Calculated properties

r2SCAN+rVV10 with HSE06 band edges gives tetragonal HgCdTe<sub>2</sub>(100) [zincblende (110)] on tetragonal K<sub>2</sub>HgO<sub>2</sub>(001) a valence band step from the substrate to the film of -0.30 eV and a conduction band step from the substrate to the film of -3.15 eV.

DFT-r2SCAN predicts that CoPd<sub>2</sub>Ag [P4/mmm] has a real part of the dielectric function at 633 nm of -15 and an imaginary permittivity ε″ at 633 nm of 20.

DFT-HSE06 predicts that the (100) surface of Pt2Au [I4/mmm] (5.6 Å film) (remark: doubtful: it includes the strain energy of another functional's geometry) has a surface energy of 1.74 J/m².

r2SCAN+rVV10 shifted to the HSE06 gap predicts that Hg<sub>2</sub>SnS<sub>2</sub>Br<sub>2</sub> [P2<sub>1</sub>/c] has an optical absorption edge at 1 μm⁻¹ (direct transitions only) of 2.95 eV, a computed energy difference ΔE (absorption onset minus band gap) of 0.26 eV, an optical absorption edge at 10 μm⁻¹ (direct transitions only) of 3.20 eV, a direct-transition absorption coefficient α(589 nm) of 0.00 per μm and a theoretical maximum power conversion efficiency of a 0.5 μm thick solar cell from direct absorption of 5.0 %.

r2SCAN+rVV10 with HSE06 band edges predicts that N<sub>Te</sub> in Bi<sub>2</sub>TeS<sub>2</sub> [R3m] (growth conditions most conducive to defect formation) (remark: further charges may be stable) has a defect formation energy at mid-gap of 2.93 eV.

HSE06 + SOC predicts that copper magnesium tin selenide [I-4] has a thermopower of the undoped material at 600 K assuming DOS-proportional scattering of -764 μV K⁻¹ and a thermopower of the undoped material at 900 K assuming DOS-proportional scattering of -500 μV K⁻¹.

PBEsol+DMFT at 600 K with a fixed double counting gives Zr2Ru5Si3 [R-3m] (double counting: fixed, bands: pbesol, kelvin: 600) a magnetic-ion PDOS normalized to the total DOS at the poorer DMFT gap edge (0 when the gap is absent or determined by a wide band) of 0.00 %.

DFT-r2SCAN gives La<sub>2</sub>NiPt<sub>3</sub>Si<sub>4</sub> [P-4m2] a plasma frequency ω<sub>p</sub> of 4.3 eV, a r.m.s. band velocity at the Fermi level of 0.46 ×10⁶ m/s, a spin-summed density of states at the Fermi energy of 0.59 per eV per atom, an electron–phonon coupling constant λ of 0.90, a transport electron-phonon coupling constant of 0.99 and a phonon energy at which the cumulative transport electron-phonon coupling reaches half its total of 9.4 meV.

DFT-r2SCAN gives the (1 0 1) Sr<sub>2</sub>SiO<sub>3</sub>Cl<sub>2</sub> surface [I4/m] (terminated by Sr over OCl) a computed surface band gap of 4.55 eV.

r2SCAN+rVV10 gives Ba4SbAsCl2 [P2/m] an E<sub>hull</sub> of 47 meV per atom, an atomisation energy per atom of 4.14 eV/atom, a volumetric mass density of 4.52 g/cm3 and a spin-orbit-corrected formation energy per atom of -1.972 eV/atom.

r2SCAN+rVV10 gives Mo<sub>3</sub>Se<sub>4</sub>S<sub>2</sub> [P3m1] a volumetric mass density of 6.05 g/cm3.

DFT-r2SCAN gives YbPtIn [P-62m] (remark: metallic, and in good metals electrons carry most of the heat) a ratio of bulk to shear moduli (K/G) of 2.85, a speed of longitudinal sound waves of 3.35 km s⁻¹, a S-wave velocity V<sub>S</sub> of 1.64 km s⁻¹, a Debye sound velocity v<sub>D</sub> of 1.84 km s⁻¹, a Debye temperature (Θ<sub>D</sub>) of 197 K and an amorphous limit of the lattice thermal conductivity of 0.48 W/(m K).

r2SCAN+rVV10 gives tetragonal InGaP<sub>2</sub>(001) [zincblende (100)]/orthorhombic Sr<sub>2</sub>Si(001) a work of separation W<sub>sep</sub> of 1.39 J/m², a minimum interfacial distance of 2.38 Å and an interface dipole Δ of 2.13 eV.

r2SCAN+D4 predicts that alpha-bismuth telluride (temperature: 300) has a phonon thermal conductivity κ<sub>ph</sub> in the direction where it is highest, from the Boltzmann equation with r2SCAN at 300 K of 2.20 W/(m K), a mean κ<sub>lat</sub> at 300 K with no phonon–isotope scattering (r2SCAN phonon BTE) of 1.71 W/(m K), a Γ<sub>4ph</sub>/Γ<sub>total</sub> of heat-carrying phonons at 300 K (r2SCAN, BTE) of 9.0 %, a r2SCAN BTE mean free path Λ<sub>50</sub> at 50% thermal conductivity accumulation at 300 K of 29.9 nm, a r2SCAN-BTE κ<sub>l</sub> ∥ a at 300 K of 2.20 W/(m K) and a lattice contribution to the thermal conductivity along b at 300 K (Boltzmann transport, r2SCAN meta-GGA) of 2.20 W/(m K). Measurements on Bi2Te3 (R-3m) find a thermal conductivity of 2 W/(m K) (single crystal, 2.3e+19 carriers per cm³, in the basal plane, 300 K, n-type).

r2SCAN with HSE06 band edges gives Mg on Sc's site in wolframite-type ScNbO4 [P2/c] (remark: further charges may be stable) a (3+/0) level relative to the valence band maximum of 0.78 eV, a (3+/0) level's depth below the conduction band minimum of 4.35 eV, a (0/-) level relative to the valence band maximum of 0.94 eV and a (0/-) level's depth below the conduction band minimum of 4.19 eV.

r2SCAN+rVV10 predicts that Co<sub>2</sub>PdTe<sub>6</sub> [P-31m] has a shear modulus G of 24.1 GPa, a tensile modulus of 63.4 GPa, a transverse contraction ratio of 0.32, a volumetric mass density of 7.91 g/cm3, a K of 51.7 GPa and a universal anisotropy index (5G_V/G<sub>R</sub> + K<sub>V</sub>/K<sub>R</sub> − 6) of 1.5.